Calculations on Cu₉(PO₄)₈ (space group P1̄) with r2SCAN yield a hull distance of 87 meV atom⁻¹, an energy of cohesion of 4.70 eV atom⁻¹, an electronic DOS g(EF) of 0.14 per eV per atom, a γ_bare of 16.2 mJ/(mol K²) and a density ρ of 3.80 g/cm³.
With r2SCAN, we obtain for HfZn₂Ga₂ (space group Cmcm) a hull distance of 38 meV atom⁻¹, an energy of cohesion of 3.30 eV atom⁻¹, an electronic DOS g(EF) of 0.28 per eV per atom, a γ_bare of 3.30 mJ/(mol K²), a density ρ of 9.30 g/cm³ and an E_form (SOC) of -0.299 eV atom⁻¹.
With r2SCAN, we obtain for Sr₂Sn₃ (space group P4/mbm) a hull distance of 54 meV atom⁻¹, an energy of cohesion of 3.30 eV atom⁻¹, an electronic DOS g(EF) of 0.47 per eV per atom, a γ_bare of 5.55 mJ/(mol K²), a density ρ of 5.43 g/cm³ and an E_form (SOC) of -0.629 eV atom⁻¹.
With r2SCAN, we obtain for Sc₆CSb₂ (space group Fm3̄m) a hull distance of 76 meV atom⁻¹, an energy of cohesion of 4.82 eV atom⁻¹, an electronic DOS g(EF) of 0.52 per eV per atom, a γ_bare of 11.07 mJ/(mol K²), a density ρ of 4.76 g/cm³ and an E_form (SOC) of -0.719 eV atom⁻¹.
Calculations on Sc₃RhSi₃ (space group C2/m) with r2SCAN yield a hull distance of 18 meV atom⁻¹, an energy of cohesion of 5.50 eV atom⁻¹, an electronic DOS g(EF) of 0.48 per eV per atom, a γ_bare of 7.84 mJ/(mol K²) and a density ρ of 4.40 g/cm³.
Calculations on BaRh₁₂Si₆ (space group R3̄m) with r2SCAN yield a hull distance of 0.0 meV atom⁻¹, an energy of cohesion of 5.79 eV atom⁻¹, an electronic DOS g(EF) of 0.51 per eV per atom, a γ_bare of 22.8 mJ/(mol K²) and a density ρ of 8.75 g/cm³.
Calculations on HfNbV₄ (space group F4̄3m) with r2SCAN yield a hull distance of 30 meV atom⁻¹, an energy of cohesion of 5.25 eV atom⁻¹, an electronic DOS g(EF) of 1.47 per eV per atom, a γ_bare of 20.76 mJ/(mol K²), a density ρ of 8.43 g/cm³ and an E_form (SOC) of -0.006 eV atom⁻¹.
Calculations on Mg₆AuZn (space group I4/mmm) with r2SCAN yield a hull distance of 72 meV atom⁻¹, an energy of cohesion of 2.07 eV atom⁻¹, an electronic DOS g(EF) of 0.32 per eV per atom, a γ_bare of 6.00 mJ/(mol K²), a density ρ of 4.26 g/cm³ and an E_form (SOC) of -0.180 eV atom⁻¹.
With r2SCAN, we obtain for Hf₅Mn₄Fe (space group P4/mmm) a hull distance of 125 meV atom⁻¹, an energy of cohesion of 4.97 eV atom⁻¹, an electronic DOS g(EF) of 0.86 per eV per atom, a γ_bare of 20.3 mJ/(mol K²), a density ρ of 11.5 g/cm³ and an E_form (SOC) of -0.039 eV atom⁻¹.
With r2SCAN, we obtain for HoCd₂ (space group P6/mmm) a hull distance of 0.0 meV atom⁻¹, an electronic DOS g(EF) of 0.64 per eV per atom, a γ_bare of 4.50 mJ/(mol K²) and a density ρ of 9.08 g/cm³.
Calculations on Sr₂Ca₂Zn (space group I4/mmm) with r2SCAN yield a hull distance of 39 meV atom⁻¹, an energy of cohesion of 1.91 eV atom⁻¹, an electronic DOS g(EF) of 1.04 per eV per atom, a γ_bare of 12.30 mJ/(mol K²) and a density ρ of 2.67 g/cm³.
With r2SCAN, we obtain for Mg4ZnIn3 (space group P4/mmm) a hull distance of 29 meV atom⁻¹, an energy of cohesion of 2.05 eV atom⁻¹, an electronic DOS g(EF) of 0.34 per eV per atom, a γ_bare of 6.40 mJ/(mol K²) and a density ρ of 4.92 g/cm³.
With r2SCAN, we obtain for Pr3Ni4Ge4 (space group Immm) a hull distance of 0.0 meV atom⁻¹, an electronic DOS g(EF) of 0.71 per eV per atom, a γ_bare of 18.4 mJ/(mol K²) and a density ρ of 7.61 g/cm³.
With r2SCAN, we obtain for BaAg₂GaO₄ (space group I222) a hull distance of 76 meV atom⁻¹, an energy of cohesion of 4.22 eV atom⁻¹, an electronic DOS g(EF) of 0.45 per eV per atom, a γ_bare of 8.48 mJ/(mol K²) and a density ρ of 6.77 g/cm³.
Calculations on LaPd4Zn (space group Cmmm) with r2SCAN yield a hull distance of 2 meV atom⁻¹, an energy of cohesion of 4.39 eV atom⁻¹, an electronic DOS g(EF) of 0.31 per eV per atom, a γ_bare of 4.38 mJ/(mol K²) and a density ρ of 9.65 g/cm³.
With r2SCAN, we obtain for MgPd2Au (space group Fm-3m) a hull distance of 40 meV atom⁻¹, an energy of cohesion of 3.83 eV atom⁻¹, an electronic DOS g(EF) of 0.20 per eV per atom, a γ_bare of 1.84 mJ/(mol K²), a density ρ of 11.29 g/cm³ and an E_form (SOC) of -0.504 eV atom⁻¹.